Simulation summary

Crystal  Symmetry  Functional  Result
CdSiO3  R-3  r2SCAN  volume of the unit cell (hexagonal axes) 310.2 Å³; number of formula units Z 6; volume per atom 10.34 Å³
Pt5HgZn4  P4/m  r2SCAN  unit cell volume 149.2 Å³; number of formula units Z 1
AlGa3P4  I-42m  PBEsol  unit cell volume 323.0 Å³; number of formula units Z 2
CaYO(BO3)  Pnma  r2SCAN  unit cell volume (28 atoms) 359.0 Å³
Sc4IrNi2Zn  R-3m  PBEsol  volume of the unit cell (hexagonal axes) 389.6 Å³; number of formula units Z 3
NbWTiC3  Amm2  MS-B86bl  volume of the unit cell 131.4 Å³; number of atoms in the cell 12
Sn7Si  P-4m2  SevenNet-0 (machine-learned potential)  cell volume V 272.9 Å³; number of formula units Z 1
elpasolite Cs2NaScBr6  -  r²SCAN+rVV10  unit-cell volume 1322 Å³; number of atoms in the cell 40
Ti4MoIr3  P4/mmm  BEEF-vdW  volume of the conventional unit cell (Z = 1) 122.7 Å³
CsBiSe2  R-3m  r²SCAN+rVV10  cell volume V (hexagonal axes) 402.4 Å³; number of formula units Z 3; volume per atom 33.53 Å³
V6Ir3Rh  Amm2  MACE-MPA-0 (machine-learned potential)  cell volume 270.5 Å³; number of formula units Z 2
W6CdSiSe6  P-6  PBE  cell volume V (14 atoms) 282.2 Å³
W2Sn2Se3Te5  P3m1  rev-vdW-DF2  volume of the unit cell (12 atoms) 318.3 Å³
Cs2AgAlCl6  P-3m1  r²SCAN+rVV10  volume of the unit cell (Z = 1) 279.6 Å³
Sc2Mn2Ga2C  C2/m  PBEsol  cell volume V (Z = 2) 197.8 Å³
W2ReS4Se2  Cm  rVV10  unit cell volume 348.7 Å³; number of atoms in the cell 18